{"formula": "thortveitite-type magnesium diarsenate", "xc": "PET-OMat-S+D3(BJ) (machine-learned potential)", "unit cell volume (Z = 2) [Å³]": 264.4}
{"formula": "Ga5AlSb4As2", "sg": "C2, No. 5", "xc": "PBE", "cell volume V [Å³]": 667.0, "number of formula units Z": 2}